With PBEsol, with HSE06's band energies, we obtain for Sr2SnSe2S2 (#40) an ambipolar mobility of 11.9 cm²/Vs.